Calculated properties

Formula; Symmetry; Method; Result
YHBr2; #194; vdW-DF-C09; unit-cell volume (Z = 2) 170.1 Å³
Pb3Sn2SeTe4; #139; r2SCAN; "unit-cell volume 656.8 Å³; number of atoms in the cell 20"
Ti5W3; #65; r2SCAN; unit-cell volume (16 atoms) 258.8 Å³
B2 AuZn; #221; MACE-MPA-0 (machine-learned potential); unit-cell volume (Z = 1) 32.31 Å³
AgCu2; #140; PET-MAD-S 1.6 (machine-learned potential); "unit-cell volume 178.2 Å³; number of formula units Z 4"
WMo3O12; #6; rVV10; unit-cell volume (16 atoms) 206.3 Å³
Ti3W5Ru2; #123; r2SCAN; "unit-cell volume 153.4 Å³; number of atoms in the cell 10"
La2TaPt4Ge3; #115; r2SCAN; "unit-cell volume 198.2 Å³; number of atoms in the cell 10"
ZrTaAg; #129; HSE06; unit-cell volume (Z = 2) 115.8 Å³
C5H8Te3; C2/c; r2SCAN+D3(BJ); "unit-cell volume (Z = 4) 964.2 Å³; volume per atom 15.07 Å³"
CuTaW2; #99; PBEsol; "unit-cell volume 60.59 Å³; number of formula units Z 1"
SiBiS3; #162; LDA; "unit-cell volume (10 atoms) 230.0 Å³; volume per atom 23.00 Å³"
CaGa2O4; Cmcm; LDA; "unit-cell volume (28 atoms) 284.8 Å³; volume per atom 10.17 Å³"
wurtzite ZnTe; #186; PET-OMAD-S+D3(BJ) (machine-learned potential); unit-cell volume (Z = 2) 107.9 Å³
TiNb3Co8Al4; Pm-3m; MACE-MPA-0 (machine-learned potential); "unit-cell volume (Z = 1) 205.6 Å³; volume per atom 12.85 Å³"
K2HgReCl8; #10; r2SCAN+rVV10; unit-cell volume (12 atoms) 350.8 Å³
Ni3S4; Fd-3m; r2SCAN; "unit-cell volume (Z = 8) 827.0 Å³; volume per atom 14.77 Å³"
HfO(SO4); #15; r2SCAN; "unit-cell volume (28 atoms) 378.3 Å³; volume per atom 13.51 Å³"
HfZr7N8O4; #44; r2SCAN; unit-cell volume (40 atoms) 709.3 Å³
BaPtSe; P63/mmc; PBEsol; "unit-cell volume 149.5 Å³; number of formula units Z 2"
MoSn2S6; #148; LDA; unit-cell volume (hexagonal axes, Z = 3) 542.7 Å³
GdSbO4; #13; PBEsol; unit-cell volume (Z = 2) 153.4 Å³
Sn3Sb2; #164; SCAN; unit-cell volume (5 atoms) 151.7 Å³
PdNiSi2; #26; SevenNet-l3i5 (machine-learned potential); "unit-cell volume 108.9 Å³; number of atoms in the cell 8"
Be3MgS3Se; #156; HSE06; "unit-cell volume 135.6 Å³; number of atoms in the cell 8"
ZrMoO5; #19; r2SCAN+rVV10; "unit-cell volume 365.1 Å³; number of formula units Z 4; volume per atom 13.04 Å³"
Pb2MnReO6; Fm-3m; CHGNet 0.3.0 (machine-learned potential); "unit-cell volume 547.2 Å³; number of formula units Z 4"
Au2C; #136; PET-MAD-S 1.6 (machine-learned potential); "unit-cell volume 91.53 Å³; number of formula units Z 2"
SnPS3; #148; rev-vdW-DF2; "unit-cell volume (hexagonal axes) 720.3 Å³; number of atoms in the cell 30; volume per atom 24.01 Å³"
SrMgPd2; #166; r2SCAN; "unit-cell volume (hexagonal axes) 278.7 Å³; number of formula units Z 3"
HfTiCSe; P-6m2; r2SCAN; "unit-cell volume 117.4 Å³; number of formula units Z 2"
Sc6Pd5Cu; #71; r2SCAN; "unit-cell volume 425.5 Å³; number of atoms in the cell 24; volume per atom 17.73 Å³"